Calculated properties

formula, symmetry, case, method, remark, result, measured
Hf2Ni3Zn2, No. 166, -, DFT-r2SCAN, -, V/N 14.9 Å3/atom, -
Bi2In2Se5, P-3m1, -, HSE06 with spin–orbit coupling, -, intrinsic thermopower at room temperature 10 uV/K; intrinsic thermopower at 600 K 13 uV/K; intrinsic thermopower at 900 K 8 uV/K, -
cubic YRh2(100) deposited on cubic terbium monotelluride (100), -, -, r2SCAN+rVV10, -, interfacial work of separation 2.12 J m⁻²; minimum interfacial distance 2.58 Å; contact potential difference Φ(YRh2) − Φ(TbTe) 0.984 eV, -
TiNb3V2Bi2, No. 107, -, DFT-PBEsol, -, V/N 17.9 Å3/atom, -
BaUO4, Pbcm, "neutral O vacancy (site 2 of 3), 24-atom cell, from the pure elements", DFT-r2SCAN, doubtful: it includes the strain energy of another functional's geometry, energy of formation 5.12 eV, -
MgZrIn2, No. 65, -, DFT-r2SCAN, -, Vzz(Mg) -1.30 ×10²¹ V/m²; electric field gradient asymmetry η at the magnesium nucleus 0.08; Mg quadrupolar coupling magnitude 6.25 MHz; highest Mg NQR frequency 1.87 MHz; Vzz(Zr) -6.78 ×10²¹ V/m²; electric field gradient asymmetry η at the zirconium nucleus 0.18, -
ordered MgTe0.25Se0.75, No. 31, "temperature: 900, bands: hse06, carriers: electrons, doping: 19", "AMSET without the carriers' screening of phonons (r2SCAN's bands fitted to HSE06's, with spin-orbit coupling)", -, "thermoelectric power from AMSET for 10¹⁹ electrons/cm³ at 900 K -242 uV/K; maximum n-type power factor at 900 K (AMSET) 3.8 μW/(cm K²); peak n-type thermoelectric power factor S²σ at 900 K along the most favorable axis, from AMSET 3.9 μW/(cm K²); n-type power factor anisotropy at 900 K (AMSET, best-axis peak over worst-axis value at the same doping) 1.1; peak n-type ZT at 900 K with an assumed lattice thermal conductivity 0.27", -
LaNdAl2O6, No. 155, temperature: 300, DFT-r2SCAN, -, c-axis κ_lat at room temperature from first-principles Boltzmann transport (r²SCAN) 8.40 W/m·K, -
In4BiSb2Se, I-42m, +1% biaxial strain in the (100) plane, DFT-PBEsol, -, lowest optical phonon frequency at Γ (imaginary shown as negative) 29.97 cm-1, -
LiIrPt2, No. 65, -, DFT-r2SCAN, -, volume-specific absorption cross-section σ_abs/V of a small sphere in H₂O (400–700 nm) 13 μm²/μm³; volume-specific absorption cross-section σ_abs/V of a small sphere in H₂O (700–1350 nm) 2.2 μm²/μm³, -
PbNbS2, P63/mmc, -, DFT-r2SCAN, -, dip position in the reflection spectrum 690 nm; R at the reflectance dip 35 %, -
Rb2BeVS4, No. 70, -, r2SCAN+rVV10, -, V/N 25.8 Å3/atom, -
KLiBi2F8, P-1, -, DFT-r2SCAN, -, effective mass of holes at 4° to the a-axis 2.8 m_e; effective mass of holes at an angle of 10° to [011] 7.7 m_e; effective hole mass along a direction 24 degrees from the crystallographic b axis 16 m_e, -
HfTaAu, No. 129, -, DFT-r2SCAN, -, formation enthalpy -0.35 eV atom⁻¹, -
ScIrCoGa, No. 216, -, DFT-r2SCAN, -, lowest optical phonon frequency at Γ (imaginary shown as negative) 176.9 cm-1, -
Sr2Pt2Al, No. 71, -, DFT-r2SCAN, -, Vzz(Sr) -6.71 ×10²¹ V/m²; electric field gradient asymmetry η at the strontium nucleus 0.39; Sr quadrupolar coupling magnitude 49.5 MHz; highest Sr NQR frequency 8.14 MHz; Vzz(Al) 3.32 ×10²¹ V/m²; electric field gradient asymmetry η at the aluminum nucleus 0.40, -
HfCu6Al, Pmm2, -, DFT-r2SCAN, -, mean Hf Bader volume 13.1 Å³; mean Cu Bader volume 13.9 Å³; mean Al Bader volume 7.6 Å³, -
Pd8SnBi2, No. 71, -, DFT-r2SCAN, -, Pd 4d projected DOS at the Fermi level (states/eV per Pd atom) 0.28; Sn 5s projected DOS at the Fermi level (states/eV per Sn atom) 0.098; Sn 5p projected DOS at the Fermi level (states/eV per Sn atom) 0.37; Bi 6s projected DOS at the Fermi level (states/eV per Bi atom) 0.096; Bi 6p projected DOS at the Fermi level (states/eV per Bi atom) 0.45, -
Cu3Sn, No. 194, [1-100]–[11-20] shear strain: +1.5%, DFT-PBEsol, -, theoretical E_gap 0.00 eV, "unstrained Cu3Sn (phase not stated): band gap = 0 eV (a metal, no gap)"
Co5SiB2, No. 140, -, DFT-r2SCAN, -, V/N 9.2 Å3/atom, -
BiTe2, C2/m, -, optB86b-vdW, -, theoretical E_gap 0.29 eV, -
Na2CoGa2O6, No. 12, -, r2SCAN+U, -, electron DOS mass mde 8.9 m_e; effective density of states for electrons at room temperature 6.6e+20 cm⁻³; ΔE to next CB (same spin) 0.09 eV; effective mass of a hole (m*h) 2.6 m_e; valence band DOS mass 3.4 m_e; valence-band effective DOS at room temperature 1.6e+20 cm⁻³, -
ordered Hf0.75Zr0.25S2, No. 166, Zr vacancy, DFT-HSE06, -, (2+/0) level relative to the valence band maximum 0.60 eV; (2+/0) level's depth below the conduction band minimum 1.10 eV; (0/2-) level relative to the valence band maximum 1.14 eV; (0/2-) level's depth below the conduction band minimum 0.56 eV; (2-/4-) level relative to the valence band maximum 1.52 eV; (2-/4-) level's depth below the conduction band minimum 0.18 eV, -
MgPd4, No. 198, (221)-oriented surface, DFT-r2SCAN, -, E_surf 1.48 J m⁻², -